Simulation summary

Crystal & Space group & Method & Bulk modulus [GPa] \\
\hline
Zr$_2$Ni$_3$IrSi$_4$ & P$\bar{4}$m2, No. 115 & r2SCAN meta-GGA & 193 \\